First-principles data

Compound, Symmetry, Theory, Result
Rb2GeCl4, "Pnma, orthorhombic", r2SCAN+rVV10, unit cell volume (Z = 4) 842.5 Å³
Zr4C3N, "Pm-3m, cubic", r2SCAN meta-GGA, unit cell volume 102.5 Å³; number of atoms in the cell 8; volume per atom 12.81 Å³